O6Sr4Zr (space group No. 167) | r2SCAN | net magnetic moment 0.00 μB per formula unit
Bi2LiNa3O6 (space group No. 12) | r2SCAN | net magnetic moment 0.00 μB per formula unit
Ba2MnO4S2U (space group No. 139) | PBEsol (remark: another spin order may be lower) | net magnetic moment 5.0 μB per formula unit
CLu3N (space group No. 156) | HSE06 | net magnetic moment 0.00 μB per formula unit
Al12Pd7 (space group No. 156) | MS2 | net magnetic moment 0.00 μB per formula unit
Br2ClLu (space group No. 12) | HSE06+D3 | net magnetic moment 0.00 μB per formula unit
Ca5GeP2 (space group I-4m2) | r2SCAN | net magnetic moment 0.00 μB per formula unit
Cu2ZnSiSe4 (space group Pmn21) | HSE06 | net magnetic moment 0.00 μB per formula unit
In2N3Y (space group No. 164) | r2SCAN | net magnetic moment 0.00 μB per formula unit
Cu5FePd4 (space group No. 123) | r2SCAN | net magnetic moment 3.45 μB per formula unit
SScSiY (space group No. 63) | PBEsol | net magnetic moment 0.00 μB per formula unit
Fe2Ni2PdPt2 (space group No. 12) | PBEsol+SOC | net magnetic moment 8.0 μB per formula unit